Task: estimate the SCAN result for cubic AlCoIrZr (F-43m, no. 216) (+2.4% biaxial strain in the (001) plane).
Answer: net spin moment 0.2 Bohr magnetons per atom

Q: What does r²SCAN+U give for LuV2O6 (P-1)?
A: The net spin moment is 0.0 Bohr magnetons per atom.